lutetium scandium oxide (Pnma) was studied in r2SCAN shifted to the HSE06 gap, where its refractive index in the long-wavelength limit equals 2.01, its high-frequency relative permittivity equals 4.06, its n(589 nm) equals 2.05, its birefringence in the long-wavelength limit equals 0.048, its birefringence Δn at 589 nm equals 0.050 and its Abbe number equals 46.

Within PET-OMat-S (machine-learned potential), Ba₂CoGa (R3m) (+1% axial strain in the [112̄0] direction) is found to have a lowest zone-centre optic mode frequency (negative when imaginary) of 42.20 cm-1.